Simulation summary

Calculations on Li2MoSe4 [Fd-3m] with HSE06 yield a unit-cell volume (56 atoms) of 1305 Å³.